Na4 O1 Pd2 in I4/mmm / DFT (r2SCAN) / unit cell volume: 226.5 Å³ / number of formula units Z: 2